{"compound": "α-quartz germanium dioxide", "system": "diffusion of O-site F via O vacancies, 3+ charge state", "method": "RPA+ on r2SCAN's orbitals", "remark": "The guest and the vacancy have formal charges of one sign, so they may repel, and be kept together only by the definition; In r2SCAN a form with the empty site further from the guest, or the host further rearranged, lies up to 0.2 eV below the lowest compact form; this method missed its lab check", "ΔEm ([0 0 1] direction) [eV]": 2.40}
{"compound": "Zn8Ag3Mg", "space_group": "P3m1", "method": "r²SCAN", "modulus of elasticity in shear [GPa]": 47.5, "Young's modulus [GPa]": 122, "Poisson's ratio σ": 0.28, "mass density [g/cm^3]": 7.92, "hydrostatic bulk modulus [GPa]": 93.7, "AU": 0.24}
{"compound": "InHg2CuS4", "space_group": "Cm", "method": "HSE03", "calculated E_gap [eV]": 0.49}
{"compound": "ZnIn2SnP4", "space_group": "I-4", "system": "temperature: 600, bands: hse06, carriers: holes, doping: 19", "method": "strained cells' levels (r2SCAN, without spin-orbit coupling)", "hole deformation potential [eV]": 1.6}